Calculated properties

Calculations on Y4TiSi2O9F6 (Cmcm, no. 63) with r2SCAN yield an αh of 9.16 and a mean energy of the longitudinal polar phonons of 71 meV.